Q: What does PBEsol give for rutile SnO2 in P42/mnm?
A: The average electron effective mass is 0.17 m_e.
As measured, it has an electron mass of 0.3 m_e (density-of-states).

Task: estimate the SCAN result for CsKH2F4 in I422.
Answer: average electron effective mass 0.53 m_e

Q: What does r2SCAN give for InS in C2/m?
A: The average electron effective mass is 0.30 m_e.
In the lab, InS (orthorhombic, Pnnm) shows an electron mass of 0.4 m_e.

Task: estimate the PBEsol result for cubic AlAs (+1.6% (111) biaxial strain, out-of-plane dimension fixed).
Answer: average electron effective mass 0.32 m_e
Measurements on unstrained AlAs (zinc blende, F-43m) find an electron mass of 0.71 m_e (density-of-states).

Task: estimate the r2SCAN result for zincblende CdTe in F-43m (at a pressure of 2 GPa).
Answer: average electron effective mass 0.10 m_e
In experiments on CdTe (F-43m) at ambient pressure, the electron mass is 0.11 m_e (density-of-states).

Q: What does PBE+D3(BJ) give for α-Bi2SeO5?
A: The average electron effective mass is 0.64 m_e.

Q: What does r2SCAN give for CsICl2 in R-3m?
A: The average electron effective mass is 1.06 m_e.

Task: estimate the LDA result for GaAlP2 in P-4m2 (remark: doubtful).
Answer: average electron effective mass 0.34 m_e